Calculated properties

Task: estimate the PBEsol+SOC result for rhombohedral Zr2SnB in R-3m.
Answer: calculated band gap 0.0 eV

Task: estimate the MACE-MPA-0 (machine-learned potential) result for rhombohedral Ba4CaS5 in R-3m.
Answer: softest optical mode frequency at q = 0 (negative if unstable) 44.24 cm⁻¹